First-principles data

At the DFT (r2SCAN) level, half-Heusler GdNiBi shows a volume of the conventional unit cell of 273.6 Å³ and a number of atoms in the cell of 12.
According to r2SCAN+U, Na2BaCoO4 in I-42m, no. 121 has a cell volume V (Z = 2) of 236.5 Å³.
At the PW91 level, chalcopyrite CuAlTe2 shows a unit cell volume of 457.5 Å³ and a number of atoms in the cell of 16.
According to DFT (PBEsol), YAg2 in I4/mmm has a unit-cell volume (Z = 2) of 123.0 Å³ and a volume per atom of 20.50 Å³.
According to DFT (PBEsol), Fe3CoSn8 in P422, no. 89 (remark: not the ground state; doubtful: the cell isn't fully relaxed) has a volume of the conventional unit cell of 216.8 Å³, a number of atoms in the cell of 12 and a volume per atom of 18.06 Å³.
At the DFT (r2SCAN) level, Pd in Fm-3m shows a unit cell volume (4 atoms) of 59.83 Å³.
At the DFT (PBEsol) level, LiZnPSe4 in I-4, no. 82 shows a conventional cell volume (Z = 2) of 337.1 Å³ and a volume per atom of 24.08 Å³.
At the DFT (PBEsol) level, NaLi7 in Im-3m, no. 229 shows a cell volume V of 357.3 Å³ and a number of atoms in the cell of 16.
At the r2SCAN+rVV10 level, CsTaWN4 in P6_3, no. 173 shows a unit cell volume (14 atoms) of 293.4 Å³.
At the CHGNet 0.3.0 (machine-learned potential) level, cubic CaRuO3 in Pm-3m shows a unit cell volume (5 atoms) of 60.82 Å³.
At the r2SCAN+U+rVV10 level, NiFeHfO5 in Pca2_1, no. 29 shows a conventional cell volume (64 atoms) of 693.8 Å³.
At the hybrid DFT (HSE06) level, hexagonal close-packed Al shows a volume of the conventional unit cell (2 atoms) of 32.90 Å³.
According to DFT (r2SCAN), Ca3NiAg in P2_1/m, no. 11 has a cell volume of 269.4 Å³ and a number of formula units Z of 2.
According to r2SCAN+rVV10, InZr3N5 in P-1, no. 2 has a unit cell volume of 970.6 Å³ and a number of atoms in the cell of 72.
At the MACE-MPA-0 (machine-learned potential) level, RbO3Br in R3m, no. 160 (remark: doubtful: it relaxed to a cell whose proportions differ from the given one's by over 8%) shows a volume of the unit cell (hexagonal axes, 15 atoms) of 307.1 Å³ and a volume per atom of 20.47 Å³.
According to DFT (r2SCAN), W2MoMn3B4 in Amm2, no. 38 has a conventional cell volume of 205.2 Å³ and a number of formula units Z of 2.
At the DFT (r2SCAN) level, Pr4Ni7In8 in Cmmm, no. 65 shows a unit-cell volume of 1534 Å³ and a number of atoms in the cell of 76.
At the r2SCANh level, AlV2O4 in I4_1md, no. 109 shows a volume of the conventional unit cell (Z = 4) of 279.2 Å³ and a volume per atom of 9.970 Å³.
At the SevenNet-0 (machine-learned potential) level, Si3GeSn2 in Imm2, no. 44 (remark: doubtful: it relaxed to a cell whose proportions differ from the given one's by over 8%) shows a cell volume V (12 atoms) of 301.9 Å³.
According to PET-OMat-S+D3(BJ) (machine-learned potential), GaVO4 in F-43m, no. 216 has a volume of the conventional unit cell of 553.4 Å³ and a number of atoms in the cell of 24.
At the DFT (r2SCAN) level, InV6Se8 in P-3, no. 147 shows a cell volume of 303.6 Å³, a number of formula units Z of 1 and a volume per atom of 20.24 Å³.
At the r2SCAN+D3(BJ)-ATM level, SnHfGe2O7 in C2, no. 5 shows a volume of the unit cell of 295.1 Å³ and a number of formula units Z of 2.
According to DFT (PBEsol), CoIrPt2Si2 in P-4m2, no. 115 has a cell volume V (6 atoms) of 81.25 Å³.
According to DFT-LDA, CoNi2Si6 in Immm, no. 71 has a cell volume of 225.3 Å³, a number of formula units Z of 2 and a volume per atom of 12.51 Å³.